* Ir4Si9 (space group I4/m, tetragonal): DFT (r2SCAN) total magnetic moment per formula unit 0.00 Bohr magnetons
* BiAuHfTe4 (space group Cm): r2SCAN+rVV10 total spin moment per formula unit 0.00 μB
* CaAl2Si2-type BaCd2As2 (space group P-3m1): r2SCAN+rVV10 total spin moment 0.00 μB per formula unit
* Tl18VO4(PO4)5 (space group P3, trigonal): r2SCAN+rVV10 total magnetic moment per formula unit 0.00 μB